Calculated properties

When hexagonal Ba4Sb2O9 (P63/m, No. 176) is calculated with r2SCAN, the elastic constant (C11) is 135 GPa, the elastic constant (C12) is 61.1 GPa, the elastic constant (C13) is 58.9 GPa, the elastic constant (C33) is 100 GPa and the elastic constant (C44) is 37.0 GPa.